{"compound": "PbF2", "space_group": "Fm-3m", "method": "MS2", "unit cell volume (12 atoms) [Å³]": 199.9, "volume per atom [Å³]": 16.66}
{"compound": "AlB5N4P2", "space_group": "No. 8", "method": "GFN1-xTB (tight binding)", "unit cell volume (24 atoms) [Å³]": 272.9}
{"compound": "titanium aluminum phosphide (Ti3AlP4)", "space_group": "No. 164", "method": "r2SCAN+rVV10", "unit cell volume (80 atoms) [Å³]": 1322}
{"compound": "BaSrCu2S3", "space_group": "Pmmm", "method": "r2SCAN", "unit cell volume [Å³]": 1672, "number of formula units Z": 11}
{"compound": "ordered Zr0.5Hf0.5Se2", "space_group": "No. 59", "method": "PBE", "unit cell volume (12 atoms) [Å³]": 292.6}
{"compound": "barium aluminum tin oxide (BaAl2SnO6)", "space_group": "No. 123", "method": "BEEF-vdW", "unit cell volume (10 atoms) [Å³]": 111.7}
{"compound": "GeHf5N8", "space_group": "No. 6", "method": "PET-MAD-S 1.6 (machine-learned potential)", "unit cell volume [Å³]": 213.1, "number of formula units Z": 1}
{"compound": "ordered Hf0.5Ti0.5O2", "space_group": "No. 141", "method": "r2SCAN", "unit cell volume (24 atoms) [Å³]": 289.5, "volume per atom [Å³]": 12.06}